Simulation summary

R-3m Sb2Te3(0001) grown on Fm-3m Na2Te(111) / r²SCAN+rVV10 / work of separation (WoS) 0.25 J m-2 / minimum distance across the interface d_min 3.22 angstrom / interfacial dipole 0.54 eV
BiScSrBaO6 (R3, no. 146) / r2SCAN / electron effective mass 0.59 m₀
Cd4SeS3 (R3m), S on Cd's site, site 3a at 0 0 0.5, in the growth that favours it most / r²SCAN+rVV10 with HSE06 band edges (remark: further charges may be stable) / formation energy ΔEf with the Fermi level at the center of the bandgap 2.27 eV
Al2NiCoIr2Hf2 (P-4m2, no. 115), -1% [100] uniaxial strain / r2SCAN / cell parameter along the c axis 6.241 angstrom / crystallographic density Dx 12.86 g/cm^3 / mean nearest-neighbor separation 2.663 angstrom / distance from nickel to the closest atom in its first coordination shell 2.667 angstrom / distance from Ni to its farthest first-shell neighbor 2.699 angstrom / average transverse strain 0.331 %
HgCdZnMgSe4 (I-4, no. 82) / MACE-MPA-0 (machine-learned potential) / softest optical mode frequency at q = 0 (negative if unstable) 35.94 cm⁻¹
Zn6ZrSc5 (Cmmm, no. 65) / r2SCAN / computed energy gap 0.00 eV
a-C57Si27H16 (ρ = 2.452 g/cm³) / r²SCAN+rVV10 (remark: a learned potential made the glass; this method failed its lab check; its conductivities tend to be low) / κ at room temperature in the Allen-Feldman model 1.00 W/m·K / 300 K thermal diffusivity 0.514 mm²/s
HfGe (Fm-3m, no. 225) / r2SCAN / elastic shear modulus 58.5 GPa / Young's modulus 151 GPa / Poisson's ratio (μ) 0.29 / crystallographic density Dx 10.5 g/cm^3 / bulk modulus −V(∂P/∂V) 122 GPa / universal elastic anisotropy (AU) 2.0
La2Rh6P (Fm-3m) / r2SCAN / d(log moment)/d(log volume) 25.5 / bulk modulus −V(∂P/∂V) 157 GPa
NbLi3S3Te (R3m, no. 160), (0001)-plane biaxial strain: +1% / DSH / computed energy gap 4.37 eV
CsCu2H3 (Cmcm) / r2SCAN / minimum Cu–H interatomic distance 1.67 angstrom / minimum Cs–H interatomic distance 3.31 angstrom
HgSnSe (P3m1) / r2SCAN / softest optical mode frequency at q = 0 (negative if unstable) 57.73 cm⁻¹
amorphous Ge33Se61Te6 / r²SCAN with HSE06's shift (remark: a learned potential made the glass) / refractive index at 1550 nm 2.573
T2-MgAl2C2 (P-3m1) / HSEsol / computed energy gap 2.47 eV
CaNaAsO4 (I-4, no. 82) / PET-OMat-S+D3(BJ) (machine-learned potential) / elastic modulus C44 10.55 GPa / Poisson's ratio (Voigt–Reuss–Hill average) 0.376 / polycrystalline longitudinal elastic wave velocity vl 4.380 km/s / isotropic aggregate VS 1.951 km/s / θD^el 252.1 K
C28H22CuF12N8OP2 (C2, no. 5) / r²SCAN+rVV10 / minimum O–H interatomic distance 0.97 angstrom / minimum C–H interatomic distance 1.08 angstrom / minimum N–N interatomic distance 1.31 angstrom / minimum C–N interatomic distance 1.33 angstrom / minimum P–F interatomic distance 1.61 angstrom / minimum Cu–N interatomic distance 1.97 angstrom
K2LiCoH6 (P-3m1) / r2SCAN / size of the Li NMR quadrupolar coupling CQ 0.327 MHz / frequency of the uppermost Li NQR line 0.163 MHz / cobalt electric field gradient (Vzz) 0.84 ×10²¹ V/m² / ηQ(Co) 0.00 / size of the Co NMR quadrupolar coupling CQ 8.49 MHz / frequency of the uppermost Co NQR line 1.82 MHz
Cr3C2 (Pnma, no. 62) / vdW-DF2 / heat of formation 0.06 eV atom⁻¹; vs lab value: formation enthalpy -87.8 kJ/mol (orthorhombic, 298 K)
TiNiRhIn (F-43m) / r2SCAN / position of the reflectivity dip 560 nm / R at the reflectance dip 43 %
stephanite (Ag5SbS4) / r²SCAN+SOC / spin splitting of the valence band 40 meV / coefficient α of the SOC-induced valence-band spin splitting 0.37 eV Å / energy separation of the spin-split conduction bands 0.00 meV / SOC-induced spin-splitting parameter α (conduction band) 0.06 eV Å
Cs2RbPaF8 (I-4m2) / r2SCAN / minimum Pa–F interatomic distance 2.22 angstrom / minimum Rb–F interatomic distance 2.92 angstrom / minimum Cs–F interatomic distance 2.96 angstrom
Bi2Mg2Sr (P-3m1, no. 164) / r²SCAN+rVV10 and r²SCAN / dimensionless Fröhlich coupling strength for electrons 0.224 / polaronic binding energy of a conduction electron 4.8 meV / m*_pol (electron) 0.073 m₀ / Fröhlich coupling constant α for holes 0.501 / polaron binding energy Ep (holes) 11 meV / polaron effective mass mp* (holes) 0.44 m₀
PtGeTe (Pmn2_1, no. 31) / r2SCAN / Pt-5d N(EF) per eV per Pt atom 0.078 / Ge-4s N(EF) per eV per Ge atom 0.029 / Ge-4p N(EF) per eV per Ge atom 0.062 / Te-5s N(EF) per eV per Te atom 0.015 / Te-5p N(EF) per eV per Te atom 0.14
Sn5PdLa (P4/mmm, no. 123) / r2SCAN / N(EF) including spin-orbit coupling 0.54 per eV per atom